DFT results

Formula, Space group, System, Method, Directionally averaged hole effective mass (harmonic mean) [m₀]
SnGe2SiO8, C2/m, -0.5% biaxial strain in the (001) plane, PBEsol+D3, 1.361